* Y4Ru7Si6 (Im-3m): the learned potential PET-MAD, at its own relaxed structure and not DFT's atomic volume predicted by a machine-learning interatomic potential 16.36 Å³/atom, energy of formation ΔE_f from a machine-learned interatomic potential -0.775 eV/atom, ΔE above competing phases (ML potential) 128 meV per atom